Computed values

When Ag$_{2}$Al$_{2}$Se$_{3}$Te (space group C2) (-3% (001) biaxial strain) is calculated with DFT (r2SCAN), the lowest zone-center optical phonon frequency (negative if imaginary) is 18.44 cm-1, the average high-frequency dielectric constant is 6.578 and the long-wavelength refractive index n$_{∞}$ averaged over polarisation directions is 2.565.
When PbCuPdF6 (space group C2) is calculated with r²SCAN+U, the mean Pb Bader volume is 22.7 Å3, the mean Cu Bader volume is 9.4 Å3, the mean Pd Bader volume is 17.7 Å3 and the mean F Bader volume is 15.1 Å3.
When CdCl$_{2}$(0001) [R$\bar{3}$m] grown on GaAs(111)A [F$\bar{4}$3m], coincidence cell 2 is calculated with r²SCAN+rVV10 with HSE06 band edges, the VBO (CdCl$_{2}$ − GaAs) is -4.26 eV and the CBO (CdCl$_{2}$ − GaAs) is -0.707 eV.
When F on O's site in reidite (ZrSiO4) (space group I41/a) is calculated with hybrid DFT (HSE06) (remark: further charges may be stable), the (0/+) thermodynamic transition level above the valence band edge is 5.21 eV and the (0/+) thermodynamic transition level below the conduction band edge is 0.77 eV.
We ran r²SCAN + spin-orbit coupling on PbSe (space group P63/mmc) and found that its r2SCAN+SOC band gap is 0.61 eV. Measurements on PbSe (phase not stated) find a band gap of 0.26 eV (300 K, thermal band gap).
We ran HISS+SOC on the W$_\text{Sc}$ defect in ScZr$_{2}$Fe intermetallic (space group Pnma) (W doping level: 25%) and found that its D(E) averaged from about 0.4 eV below to about 0.4 eV above E$_{F}$ is 0.651 states/eV per atom.
When Mn$_{2}$Fe$_{3}$Zn intermetallic (space group P4/mmm) is calculated with DFT (r2SCAN), the R at λ = 450 nm is 57 %, the R at λ = 550 nm is 60 %, the R at λ = 633 nm is 62 % and the R at λ = 650 nm is 63 %.
When Sr$_{2}$MgPt$_{2}$In$_{3}$ intermetallic (space group Cm) is calculated with DFT (r2SCAN), the orbital-resolved DOS at E$_{F}$ for Sr 4d (eV⁻¹ per Sr atom) is 0.35, the orbital-resolved DOS at E$_{F}$ for Pt 5d (eV⁻¹ per Pt atom) is 0.18, the orbital-resolved DOS at E$_{F}$ for In 5s (eV⁻¹ per In atom) is 0.050 and the orbital-resolved DOS at E$_{F}$ for In 5p (eV⁻¹ per In atom) is 0.51.